{"formula": "Al₃Ti₉C₂N", "sg": "P3̄m1", "xc": "DFT (PBEsol)", "unit-cell volume (Z = 1) [Å³]": 210.2}
{"formula": "ZrTiCaPbO₆", "sg": "F4̄3m", "xc": "r2SCAN meta-GGA", "unit-cell volume (Z = 4) [Å³]": 518.6}
{"formula": "Li₂MnF₄ (lithium manganese fluoride)", "sg": "I4/mmm", "xc": "DFT (PBE)", "unit-cell volume [Å³]": 157.8, "number of atoms in the cell": 14}
{"formula": "GaAl5P6", "sg": "Pmm2", "xc": "GFN1-xTB (tight binding)", "unit-cell volume (Z = 1) [Å³]": 259.0}
{"formula": "Rb₂LaReN₄ (rubidium lanthanum rhenium nitride)", "sg": "I4̄", "xc": "SevenNet-0+D3(BJ) (machine-learned potential)", "unit-cell volume (Z = 2) [Å³]": 330.0}
{"formula": "TaVS₅ (tantalum vanadium sulfide)", "sg": "C2/m", "xc": "DFT (PBE)", "unit-cell volume [Å³]": 789.1, "number of atoms in the cell": 28}
{"formula": "HgI₂O₆", "sg": "P3", "xc": "r²SCAN+rVV10", "unit-cell volume (36 atoms) [Å³]": 526.3}
{"formula": "HfZr₃O₈ (hafnium zirconium oxide)", "sg": "Cmmm", "xc": "SevenNet-l3i5 (machine-learned potential)", "unit-cell volume (24 atoms) [Å³]": 270.2}
{"formula": "stannite-type CuMn2InSe4", "sg": "I-42m", "xc": "r2SCAN meta-GGA", "unit-cell volume (Z = 2) [Å³]": 395.0}
{"formula": "smithsonite (ZnCO₃)", "sg": "R3̄c", "xc": "MACE-MPA-0 (machine-learned potential)", "unit-cell volume (hexagonal axes, 30 atoms) [Å³]": 296.2}
{"formula": "Sr₂BiCl₂ (strontium bismuth chloride)", "sg": "I4/mmm", "xc": "SevenNet-0 (machine-learned potential)", "unit-cell volume [Å³]": 332.2, "number of atoms in the cell": 10, "volume per atom [Å³]": 33.22}
{"formula": "Pt-Ag-Cu compound PtAgCu₂", "sg": "C2/m", "xc": "EAM (force field)", "unit-cell volume (8 atoms) [Å³]": 109.2, "volume per atom [Å³]": 13.66}
{"formula": "chalcopyrite AlAgSe₂", "sg": "I4̄2d", "xc": "r2SCAN meta-GGA", "unit-cell volume [Å³]": 393.1, "number of formula units Z": 4}
{"formula": "ScInGa₂O₆ (scandium indium gallium oxide)", "sg": "P3̄m1", "xc": "DFT (PBE)", "unit-cell volume [Å³]": 117.0, "number of formula units Z": 1}
{"formula": "Cu3Au-type Ir₃Ti", "xc": "HSE12s", "unit-cell volume [Å³]": 55.98, "number of formula units Z": 1, "volume per atom [Å³]": 13.99}
{"formula": "Tl3Ga3S3Te2Se", "sg": "P31m", "xc": "rVV10", "unit-cell volume [Å³]": 348.1, "number of formula units Z": 1, "volume per atom [Å³]": 29.01}
{"formula": "Zr₂Si₂SO₇", "sg": "Cm", "xc": "SevenNet-l3i5 (machine-learned potential)", "unit-cell volume [Å³]": 310.7, "number of atoms in the cell": 24}
{"formula": "alpha-Sr3(PO4)2", "sg": "R-3m", "xc": "r2SCAN meta-GGA", "unit-cell volume (hexagonal axes) [Å³]": 498.8, "number of atoms in the cell": 39}
{"formula": "BaLa4Cu4FeO13", "sg": "P4/m", "xc": "r²SCAN+U", "unit-cell volume [Å³]": 289.8, "number of atoms in the cell": 23, "volume per atom [Å³]": 12.60}
{"formula": "ZrNbCAs", "sg": "P-3m1", "xc": "DFT (PBEsol)", "unit-cell volume [Å³]": 239.1, "number of formula units Z": 4, "volume per atom [Å³]": 14.94}
{"formula": "Cd₂CrO₄ (cadmium chromium oxide)", "sg": "Pbam", "xc": "PBE+U", "unit-cell volume (Z = 2) [Å³]": 169.7}
{"formula": "K₂Hf₂CBi₂", "sg": "I4/mmm", "xc": "DFT-LDA", "unit-cell volume [Å³]": 359.5, "number of atoms in the cell": 14}
{"formula": "Pb₂MnWO₆ (lead manganese tungsten oxide)", "sg": "P2₁/c", "xc": "r2SCAN meta-GGA", "remark": "not the ground state", "unit-cell volume (Z = 2) [Å³]": 263.2, "volume per atom [Å³]": 13.16}
{"formula": "Co₃Ir₂Si₅ (cobalt iridium silicide)", "sg": "C2/m", "xc": "DFT (PBEsol)", "unit-cell volume (20 atoms) [Å³]": 236.4}
{"formula": "CoSbO2(PO4)", "sg": "P21/c", "xc": "r²SCAN+U+rVV10", "unit-cell volume [Å³]": 402.8, "number of formula units Z": 4}
{"formula": "1:2 ordered perovskite Nb₂CoBa₃O₉", "xc": "PET-OMat-S (machine-learned potential)", "unit-cell volume (15 atoms) [Å³]": 213.6, "volume per atom [Å³]": 14.24}
{"formula": "Cd₂SeTe", "sg": "I4̄2d", "xc": "PET-MAD-S 1.6 (machine-learned potential)", "unit-cell volume [Å³]": 511.3, "number of atoms in the cell": 16}
{"formula": "K₂Si₂O₅", "sg": "P6₃", "xc": "r²SCAN+rVV10", "unit-cell volume [Å³]": 298.6, "number of formula units Z": 2, "volume per atom [Å³]": 16.59}
{"formula": "CaBeC", "sg": "P4/nmm", "xc": "r2SCAN meta-GGA", "unit-cell volume [Å³]": 86.76, "number of atoms in the cell": 6, "volume per atom [Å³]": 14.46}
{"formula": "Ag₂Sn₂C₃ (silver tin carbide)", "sg": "R3m", "xc": "DFT (PBEsol)", "unit-cell volume (hexagonal axes, Z = 3) [Å³]": 325.0}
{"formula": "Ba-Zn-Ni compound BaZn₂Ni", "sg": "R3̄m", "xc": "HSE06 hybrid DFT", "unit-cell volume (hexagonal axes) [Å³]": 277.7, "number of formula units Z": 3}
{"formula": "HfReSi (hafnium rhenium silicide)", "sg": "P6̄2m", "xc": "DFT (PBEsol)", "unit-cell volume (Z = 3) [Å³]": 139.1}